- SrCuCr2O8 [P-1, no. 2]: r2SCAN+U electric field gradient (EFG) V_zz at strontium nuclei -2.55 ×10²¹ V/m², asymmetry parameter of the electric field gradient at Sr 0.41, magnitude of e²qQ/h at the Sr site 18.8 MHz, highest ν_NQR(Sr) 3.09 MHz, electric field gradient (EFG) V_zz at copper nuclei -20.0 ×10²¹ V/m², asymmetry parameter of the electric field gradient at Cu 0.06